Calculated properties

r²SCAN+U+rVV10 gives Ho2V2O7 [Fd-3m] a volume of 11 Å³ per atom.